Calculated properties

zinc-blende CdS was studied in revPBE, where its cell volume equals 213.0 Å³ and its number of formula units Z equals 4. Within r2SCAN+rVV10, Ag2CdSiS4 (I-42m) is found to have a cell volume V (16 atoms) of 351.0 Å³. Within r2SCAN+U, Sc2WO6 (P312) is found to have a unit cell volume (Z = 1) of 105.1 Å³ and a volume per atom of 11.68 Å³. PbGa (I-4m2) was studied in DFT (PBE), where its unit cell volume equals 106.8 Å³, its number of formula units Z equals 2 and its volume per atom equals 26.70 Å³. Zn2STe (R3m) was studied in MACE-MPA-0 (machine-learned potential), where its unit cell volume (hexagonal axes) equals 296.4 Å³ and its number of formula units Z equals 3. Within DFT-LDA, ordered CdTe0.75Se0.25 (P-43m) is found to have a volume of the conventional unit cell of 248.8 Å³ and a number of atoms in the cell of 8. In (I4/mmm) was studied in PET-MAD-S 1.6 (machine-learned potential), where its cell volume (2 atoms) equals 52.03 Å³. Ru2PtNi (R3m) was studied in SevenNet-0 (machine-learned potential), where its volume of the conventional unit cell (hexagonal axes) equals 161.4 Å³ and its number of atoms in the cell equals 12. Within DFT (r2SCAN), Ta2NbC2N (P63/mmc) is found to have a unit cell volume (Z = 2) of 132.4 Å³ and a volume per atom of 11.03 Å³. CuTiO3 (P1) was studied in r2SCAN+U, where its cell volume V (20 atoms) equals 203.2 Å³. Ca2RhGeSn (C2/m) was studied in DFT (PBEsol), where its cell volume equals 456.7 Å³ and its number of atoms in the cell equals 20. Within PBE+D3, ordered In0.5Ga0.5P (P3m1) is found to have a unit cell volume (4 atoms) of 93.21 Å³. Within PET-MAD-S 1.6 (machine-learned potential), MgCdO2 (P4/mmm) is found to have a cell volume V of 46.19 Å³ and a number of formula units Z of 1. Within SevenNet-0 (machine-learned potential), Pb2TiSnO6 (P4/mmm) is found to have a unit cell volume of 133.1 Å³ and a number of formula units Z of 1. ordered In0.75Ga0.25 (Fmmm) was studied in MACE-MPA-0 (machine-learned potential), where its cell volume equals 402.3 Å³ and its number of atoms in the cell equals 16. Within DFT (r2SCAN), RhAl (P2_13) is found to have a conventional cell volume of 109.8 Å³ and a number of atoms in the cell of 8.